First-principles data

## orthorhombic Mg2Cd3SSe4 (Imm2, #44)
PET-MAD-S 1.6+D3(BJ) (machine-learned potential) results
bulk modulus B0: 52 GPa

## cubic NiCd3 (Pm-3m, #221)
PET-OMat-S (machine-learned potential) results
bulk modulus B0: 91 GPa

## orthorhombic GdNi2Cd (Pmma, #51)
r2SCAN results
bulk modulus B0: 92 GPa

## monoclinic Pd3Ag7 (C2/m, #12)
r2SCAN results
bulk modulus B0: 125 GPa

## Ba2Sr3Au2 (C2/m)
r2SCAN results
bulk modulus B0: 17 GPa

## triclinic C28H24CoN4O10 (P-1, #2)
r²SCAN+rVV10 results
bulk modulus B0: 21 GPa

## monoclinic CaY2RhO6 (P2_1/c, #14)
r2SCAN results
bulk modulus B0: 153 GPa

## orthorhombic ZrGeSi (Cmcm, #63)
PBEsol results
bulk modulus B0: 128 GPa

## tetragonal BaSrZrTaO6 (P4_2/mmc, #131)
SevenNet-0 (machine-learned potential) results
bulk modulus B0: 154 GPa

## orthorhombic KMn2H5 (Cmmm, #65)
r2SCAN results
bulk modulus B0: 37 GPa

## monoclinic CoPdTe4 (P2/m, #10)
r²SCAN+rVV10 results
bulk modulus B0: 56 GPa

## orthorhombic beryllium orthosilicate (Pnma, #62)
r2SCAN results
bulk modulus B0: 136 GPa
measured: Be2SiO4 (phenakite, R-3): bulk modulus = 208.6 GPa (298 K)

## zinc-blende aluminum monophosphide (F-43m, #216)
optB86b-vdW results
bulk modulus B0: 85 GPa
measured: bulk modulus = 95 GPa

## tetragonal Y2Sc2CBi2 (I4/mmm, #139)
r2SCAN results
bulk modulus B0: 75 GPa

## Cs2Sn2Se5 (C2/c)
r²SCAN+rVV10 results
bulk modulus B0: 24 GPa

## ScAu5 (F-43m)
HSE06 results
bulk modulus B0: 133 GPa

## monoclinic ScPt2Sn2 (P2_1/m, #11)
r2SCAN results
bulk modulus B0: 101 GPa

## tetragonal Sc2TaPd9 (P4/mmm, #123)
r2SCAN results
bulk modulus B0: 178 GPa

## Cr3Si-type Nb3Sb
r2SCAN results
bulk modulus B0: 180 GPa

## rhombohedral Pd5Pt3 (R-3m, #166)
r2SCAN results
bulk modulus B0: 214 GPa

## monoclinic MgZn3Se2Te2 (Cm, #8)
PBEsol results
bulk modulus B0: 51 GPa

## La6Ag2Au (P-3m1)
r2SCAN results
bulk modulus B0: 44 GPa

## hexagonal WSnMo2S8 (P-6m2, #187)
rVV10 results
bulk modulus B0: 54 GPa

## cubic CoGaSn (F-43m, #216)
r2SCAN results
bulk modulus B0: 120 GPa